We ran r²SCAN on monoclinic Y6Zn2S3 (C2/m, No. 12) and found that its 11 component of the elastic stiffness tensor in Voigt notation is 126 GPa, its 12 component of the elastic stiffness tensor in Voigt notation is 36.1 GPa, its 13 component of the elastic stiffness tensor in Voigt notation is 48.0 GPa, its 22 component of the elastic stiffness tensor in Voigt notation is 121 GPa, its 23 component of the elastic stiffness tensor in Voigt notation is 49.2 GPa and its 33 component of the elastic stiffness tensor in Voigt notation is 91.5 GPa.